orthorhombic BaCaTaN3 (Cmcm) / r²SCAN / electron band mass 0.54 mₑ
Sr2NiIr3As4 (P-4m2) / r²SCAN / lightness in the CIE L*a*b* color space 72 / redness (a*) 4 / b* 5 / chroma C* 7
rhombohedral Ba6Rh2PtAg (R3) / r²SCAN / D(E_F) with spin-orbit interaction 0.71 per eV per atom
tetragonal AgHg2GaTe4 (I-42m) / r²SCAN+rVV10 / number of electrons in occupied 4p states per Ga atom 1.9 / number of electrons in occupied 5s states per Te atom 1.8 / VBM-referenced center of mass of the occupied Te 5s partial DOS -11.34 eV / number of electrons in occupied 5p states per Te atom 4.6 / VBM-referenced center of mass of the occupied Te 5p partial DOS -2.61 eV
trigonal WMo2Te2Se4 (P3m1) / r²SCAN+rVV10 / number of electrons in occupied 5d states per W atom 5.0 / VBM-referenced center of mass of the occupied W 5d partial DOS -3.34 eV / number of electrons in occupied 4d states per Mo atom 5.3 / VBM-referenced center of mass of the occupied Mo 4d partial DOS -2.77 eV / number of electrons in occupied 5s states per Te atom 1.8 / VBM-referenced center of mass of the occupied Te 5s partial DOS -11.32 eV
triclinic KLiBi2F8 (P-1) / HSE / calculated minimum direct energy gap 5.58 eV / calculated SOC-corrected band gap 4.87 eV / calculated direct gap E_g,dir with spin-orbit coupling included 5.03 eV
monoclinic Co2NiPt8 (C2/m) / r²SCAN + spin-orbit coupling / spin magnetisation 0.57 T
tetragonal Fe3Rh4Ge (P4/mmm), at 8 GPa / GGA-PBEsol / lowest q = 0 optical phonon frequency ν_opt (minus sign if imaginary) 121.4 cm-1
Sr2MnPtO6 (I4/m) / r²SCAN+U / interband imaginary permittivity ε″ at 3 eV 3.4 / interband imaginary permittivity ε″ at 5 eV 4.2
orthorhombic Sr3SiO (Imma), holes / HSE06 + spin-orbit coupling / (S²σ/τ)_max at T = 300 K 7.4 ×10¹⁰ W/(m K² s) / (S²σ/τ)_max at T = 600 K 21 ×10¹⁰ W/(m K² s) / (S²σ/τ)_max at T = 900 K 35 ×10¹⁰ W/(m K² s)
tetragonal CdIn2SnBr6 (P4mm) / r²SCAN+rVV10 / Cd-site V_zz -0.87 ×10²¹ V/m² / (V_xx − V_yy)/V_zz at the Cd site 0.00 / In-site V_zz 0.41 ×10²¹ V/m² / (V_xx − V_yy)/V_zz at the In site 0.76 / magnitude of C_Q(In) 7.64 MHz / maximum indium nuclear quadrupole resonance (NQR) frequency 1.21 MHz
Co2NiRhAl4 (R-3m) / r²SCAN / bulk modulus B 176 GPa